With DFT-r2SCAN, we obtain for RbGd2CuSeS3 [Cmcm] an occupied Cu 3d band center relative to the valence band maximum of -1.83 eV, a Se 4p PDOS per atom integrated over occupied states of 4.9, an occupied Se 4p band center relative to the valence band maximum of -2.65 eV, a S 3p PDOS per atom integrated over occupied states of 4.8 and an occupied S 3p band center relative to the valence band maximum of -2.98 eV.

With r2SCAN+rVV10, we obtain for C6H11Cl2N3O10 [P-1] an E_hull of 677 meV per atom, a cohesive energy Ec of 3.97 eV/atom and a density of 1.90 g/cm^3.

Calculations on NH4AgMoS4 [I-4] with r2SCAN+rVV10 yield a volume of 16 Å³ per atom.

With DFT-HSE06, we obtain for monoclinic MnC2O4·2H2O a largest absolute integrated magnetization in any Mn atomic sphere of 4.29 μB.